Q: What does HSE06, of the electrons alone, at long wavelengths give for Hf2TiNb3O9N3 [P21]?
A: The refractive index is 2.509 and the birefringence is 0.147.